Simulation summary

Calculations on In<sub>4</sub>AlP<sub>5</sub> (R3m) with LDA yield a volume of the conventional unit cell (hexagonal axes) of 722.5 Å³ and a number of formula units Z of 3.
Calculations on TlLuZrS<sub>6</sub> (Pmmm) with r²SCAN+rVV10 yield a unit cell volume (18 atoms) of 405.0 Å³.